Simulation summary

TiAs2 (space group C2/m, no. 12) was studied in DFT (r2SCAN), where its E_above_hull equals 56 meV per atom, its atomization energy per atom equals 4.13 eV per atom, its DOS at EF equals 0.33 per eV per atom, its band-structure Sommerfeld coefficient γ_band equals 2.37 mJ/(mol K²) and its ρ equals 6.26 g/cm³.